Task: estimate the r2SCAN+rVV10 result for tetragonal FrAgAt2 [I4/mcm, tetragonal].
Answer: unit cell volume 683.0 Å³, number of atoms in the cell 16 and volume per atom 42.69 Å³

Task: estimate the r2SCAN+rVV10 result for tetragonal Ba3Sc2O6 [I4/mmm, tetragonal].
Answer: unit cell volume 364.8 Å³ and number of atoms in the cell 22

Q: What does r2SCAN+rVV10 give for orthorhombic Ca2ScInS4 [Cmmm, orthorhombic]?
A: The unit cell volume (16 atoms) is 363.7 Å³.

Task: estimate the r2SCAN+D3(BJ) result for tetragonal copper(II) iodide [P42/nmc, tetragonal].
Answer: unit cell volume 192.1 Å³, number of formula units Z 2 and volume per atom 32.01 Å³

Task: estimate the r²SCAN result for trigonal SrThCu2Ge2 [P-3m1, trigonal].
Answer: unit cell volume (Z = 1) 131.9 Å³

Q: What does optB86b-vdW give for rock-salt calcium selenide?
A: The unit cell volume (Z = 4) is 205.3 Å³ and the volume per atom is 25.66 Å³.

Q: What does r²SCAN give for rhombohedral Sc4NiPt2Au [R-3m, rhombohedral]?
A: The unit cell volume (hexagonal axes, 24 atoms) is 425.6 Å³.

Task: estimate the PBEsol result for tetragonal MoRh6Ga [P4/mmm, tetragonal].
Answer: unit cell volume (8 atoms) 109.5 Å³

Task: estimate the MACE-MPA-0 (machine-learned potential) result for double perovskite La2ZnIrO6.
Answer: unit cell volume (Z = 2) 260.3 Å³

Task: estimate the PET-OMat-S (machine-learned potential) result for tetragonal Pd2NiSi6 [I4/mmm, tetragonal].
Answer: unit cell volume 275.7 Å³ and number of formula units Z 2

Q: What does PBEsol+D3(BJ) give for rhombohedral SrBiO3 [R3, rhombohedral]?
A: The unit cell volume (hexagonal axes) is 488.1 Å³ and the number of atoms in the cell is 30.

Task: estimate the r²SCAN result for Hf2Te [C2/m].
Answer: unit cell volume 2240 Å³ and number of formula units Z 28